Computed values

## triclinic CaAgNa₂F₆ (space group P1)
r2SCAN results
site moments (Ag): 0.59 μB

## film of hexagonal MoS₂(0001) on rhombohedral AlF₃(0001)
r2SCAN+rVV10 results
work of separation: 0.173 J/m²
shortest distance across: 3.01 Å
interface dipole: 0.0270 eV

## monoclinic CaAgRbCl₄ (space group P2₁/m)
r2SCAN+rVV10 results
energy above hull: 70 meV/atom
cohesive energy: 3.65 eV/atom
density: 3.23 g/cm³

## orthorhombic Bi₂SiO₅ (space group Pnma)
r2SCAN results
volume: 14.4 Å³/atom

## orthorhombic K₂Te₃ (space group Pnma), antimony-for-tellurium substitution, Wyck. 4c, x/a = 0.38, y/b = 0.25, z/c = 0.19
r2SCAN+rVV10 with HSE06 band edges results
remark: further charges may be stable
emission width at 300 K (hole capture at charge -1): 0.27 eV

## cubic CrS₂ (space group Fd3̄m)
r2SCAN results
volume: 18.2 Å³/atom

## triclinic Ga₃InO₆ (space group P1̄), tin-for-indium substitution
HSE06 results
remark: further charges may be stable
transition level above valence band (+1/0): 3.73 eV
transition level below conduction band (+1/0): 0.03 eV

## tetragonal In₅CuSe₄S₄ (space group P4̄2m)
r2SCAN+rVV10 results
highest phonon frequency: 361 cm-1
mean phonon frequency: 163 cm-1
Debye temperature of the mean phonon frequency: 313 K
widest phonon gap: 54 cm-1
zero point energy: 30.3 meV/atom
isochoric specific heat at 298 K: 0.302 J/(g K)